NiPSe (space group Pmn21, #31)
functional: r2SCAN
wavelength (dip in reflectance): 710 nm
reflectance (dip in reflectance): 43 %